DFT results

crystal & symmetry & method & result \\
\hline
LaYMn2Al6 & Fm-3m & DFT (r2SCAN) & unit-cell volume 759.2 Å³; number of formula units Z 4; volume per atom 18.98 Å³ \\
NiIrSbO6 & P42nm & r2SCAN+U & cell volume V (18 atoms) 195.3 Å³ \\
Ba2RhPd & Cm & DFT (r2SCAN) & conventional cell volume (8 atoms) 239.5 Å³ \\
Li2CdGe & Fm-3m & DFT (r2SCAN) & unit cell volume 261.6 Å³; number of atoms in the cell 16; volume per atom 16.35 Å³ \\
Pt4Pd5Zn & Pmmm & PET-MAD-S 1.6 (machine-learned potential) & cell volume V 149.3 Å³; number of atoms in the cell 10; volume per atom 14.93 Å³ \\
Li4MgRhO6 & C2 & DFT (r2SCAN) & cell volume (24 atoms) 211.9 Å³ \\
YTiSO6 & P312 & DFT-PBE & volume of the unit cell 103.0 Å³; number of formula units Z 1; volume per atom 11.45 Å³ \\
K3BiTe3 & P2_13 & DFT (r2SCAN) & unit cell volume 1137 Å³; number of formula units Z 4; volume per atom 40.59 Å³ \\
CsRbCa2As2 & P4mm & r2SCAN+rVV10 & cell volume 212.3 Å³; number of atoms in the cell 6; volume per atom 35.39 Å³ \\
Y16PdAl15O48 & P-1 & DFT-PBEsol & unit-cell volume 820.8 Å³; number of atoms in the cell 80 \\
TiTaCo & Fddd & DFT-PBE & unit cell volume 730.1 Å³; number of atoms in the cell 48 \\
CaLa2Ru & R-3m & MS-PBEl & unit cell volume (hexagonal axes) 437.9 Å³; number of atoms in the cell 12 \\
TaSe2 & R-3m & HSE06+D3(BJ) & volume of the unit cell (hexagonal axes, Z = 3) 186.2 Å³ \\
SnZnO2 & P3m1 & PBE+D3(BJ) & cell volume 61.40 Å³; number of formula units Z 1 \\
FePdS2 & P-6m2 & DFT-PBEsol & conventional cell volume (Z = 1) 58.76 Å³; volume per atom 14.69 Å³ \\
Cu2Rh3Al5 & P4/mmm & DFT (r2SCAN) & cell volume V (10 atoms) 131.0 Å³ \\
TiMo2CN2 & P-6m2 & SevenNet-0 (machine-learned potential) & cell volume 62.09 Å³; number of formula units Z 1 \\
Na2HfSO6 & R-3 & HISS+SOC & unit cell volume (hexagonal axes, 30 atoms) 295.6 Å³; volume per atom 9.854 Å³ \\
Ba2Au6Tl3In3 & Pm & r2SCAN+D3(BJ)-ATM & conventional cell volume (14 atoms) 350.2 Å³; volume per atom 25.01 Å³ \\
AuAg2In & P3m1 & PET-OMat-S (machine-learned potential) & unit cell volume 78.55 Å³; number of atoms in the cell 4 \\
Sr2PtH4 & I4/mmm & DFT (r2SCAN) & unit-cell volume (Z = 2) 205.7 Å³ \\
La2Cu2In & P4/mbm & DFT (r2SCAN) & cell volume V (10 atoms) 242.7 Å³; volume per atom 24.27 Å³ \\
monoclinic NiP2 & - & r2SCAN-L & unit-cell volume 178.8 Å³; number of formula units Z 4 \\
MoSiO4 & C2/m & hybrid DFT (HSE06) & unit-cell volume (Z = 4) 221.3 Å³ \\
In2SeS & P4/nmm & r2SCAN+rVV10 & volume of the conventional unit cell 186.6 Å³; number of formula units Z 2 \\
Cs3Tl3PbI8 & R-3m & r2SCAN+rVV10 & unit cell volume (hexagonal axes) 2286 Å³; number of formula units Z 3 \\
SrMg4O5 & C2/m & DFT-PBEsol & unit cell volume 222.9 Å³; number of formula units Z 2; volume per atom 11.14 Å³ \\
CrP4 & C2/c & vdW-DF2 & cell volume V (Z = 4) 343.4 Å³ \\
RuSn & Pm-3m & sX-LDA & unit cell volume 32.04 Å³; number of formula units Z 1; volume per atom 16.02 Å³ \\
Pt2Hg & Fd-3m & DFT-PBE & cell volume V 440.6 Å³; number of formula units Z 8 \\
Ta4Au & I4/m & DFT-PBEsol & unit cell volume (10 atoms) 175.2 Å³ \\
Cs2CdGeS4 & I-4 & DFT (r2SCAN) & unit cell volume 492.7 Å³; number of formula units Z 2 \\